* K2AgAuS2 (#59): DFT-r2SCAN energy relative to the P-6m2 order with 0% unlike pairs 2.769 meV/atom
* Ba2HfTiO6 (P4mm), Al on Hf's site: r2SCAN with HSE06 band edges emission width at 300 K (electron capture at charge 0) 0.66 eV
* BaIrZnAl2 (#123): DFT-r2SCAN mean interband ε2 from 800 to 2500 nm 6.1
* C3H10Br3HgN (#14): r2SCAN+rVV10 energy above hull 70 meV/atom, cohesive energy 3.46 eV/atom, density 3.37 g/cm³, formation energy with spin-orbit coupling -0.327 eV/atom
* ScSbS3 (#11): r2SCAN+D4 barrier to sliding 1.13 meV/Å², barrier to sliding, at the harder gap if there are two 1.13 meV/Å²
* Mg2GeO4 (#164): SevenNet-l3i5 (machine-learned potential) lowest optical phonon at the zone centre (negative if imaginary) 118.7 cm⁻¹
* HfIrSn (#190): DFT-r2SCAN bulk modulus 176 GPa
* TiZn3 (#194): DFT-r2SCAN states at the Fermi level 0.48 per eV per atom
* Ba2SrS3 (#71), holes: HSE06+SOC Seebeck coefficient at 300 K (doping 1e+18 per cm³) 569 μV/K, Seebeck coefficient at 300 K (doping 1e+19 per cm³) 373 μV/K, Seebeck coefficient at 300 K (doping 1e+20 per cm³) 196 μV/K, Seebeck coefficient at 300 K (doping 1e+21 per cm³) 104 μV/K
* Mn4OsIr2Ga (#123): DFT-r2SCAN magnetic moment 0.00 μB per atom
* Mg2VO3(PO4) (#8): DFT-r2SCAN largest Pockels coefficient 4.52 pm/V, largest n3r 29.7 pm/V, largest n3r over the permittivity along the field 2.13 pm/V
* TiSHI (R3m): DFT (LDA) hole mass (harmonic mean over directions) 1.484 m_e, shear modulus (Hill average) 33.33 GPa, Young's modulus (Hill average) 83.62 GPa, elastic constant C11 185.8 GPa, elastic constant C12 50.51 GPa
* Co3Te8 (#148): DFT-r2SCAN states at the Fermi level per eV per atom of its element (Co 3d) 0.25, states at the Fermi level per eV per atom of its element (Te 5s) 0.010, states at the Fermi level per eV per atom of its element (Te 5p) 0.14
* CaY3Zn4 (#123): DFT-r2SCAN permittivity at 633 nm (ε1) 1.8, permittivity at 633 nm (ε2) 16
* Rb2CoS2 (#72): r2SCAN+rVV10 field gradient Vzz (Rb) -3.26 ×10²¹ V/m², field gradient's asymmetry (Rb) 0.49, quadrupole coupling size (Rb) 10.5 MHz, highest NQR line (Rb) 5.47 MHz, field gradient Vzz (Co) -1.94 ×10²¹ V/m², field gradient's asymmetry (Co) 0.60
* TiBeGe (P63/mmc), (11-24) surface: DFT-r2SCAN surface energy 1.76 J/m²
* P63/mmc YCuO2(11-20) on P4/nmm PrOI(001): r2SCAN+rVV10 work of separation 0.31 J/m², shortest distance across 3.32 Å, interface dipole 0.21 eV
* Zn2Ga10Sn (#69): DFT-r2SCAN electrons per atom (filled shells, Zn 3d) 10, band centre from the Fermi level (filled shells, Zn 3d) -7.87 eV, electrons per atom (filled shells, Ga 4s) 1.2, band centre from the Fermi level (filled shells, Ga 4s) -5.62 eV, electrons per atom (filled shells, Ga 4p) 2.0, band centre from the Fermi level (filled shells, Ga 4p) -4.30 eV
* RaCa6O(PO4)4 (#166): DFT-r2SCAN r2SCAN gap without the coupling 4.98 eV
* AgBiMo2O8 (#119), conduction-band electrons: r2SCAN+SOC highest power factor over relaxation time (300 K) 14 ×10¹⁰ W/(m K² s), highest power factor over relaxation time (600 K) 29 ×10¹⁰ W/(m K² s), highest power factor over relaxation time (900 K) 36 ×10¹⁰ W/(m K² s)
* KPtIn6 (P4/mmm): DFT-r2SCAN shear modulus 21 GPa, Young's modulus 54 GPa
* Nd2MgHfO6 (#14): DFT-r2SCAN (remark: 4f moments left out) magnetic moment 0.00 μB per atom
* BaLa2Ti3O10 (Cmcm), electrons: r2SCAN+SOC Seebeck coefficient at 600 K (doping 1e+18 per cm³) -541 μV/K, Seebeck coefficient at 600 K (doping 1e+19 per cm³) -343 μV/K, Seebeck coefficient at 600 K (doping 1e+20 per cm³) -147 μV/K, Seebeck coefficient at 600 K (doping 1e+21 per cm³) -55 μV/K
* Y2WO6 (#19), Mg_Y center, 4a (0.02, 0.1, 0.47): r2SCAN with HSE06 band edges unpaired electrons (charge +1) 0.00, unpaired electrons (charge 0) 1, unpaired electrons (charge -1) 0.00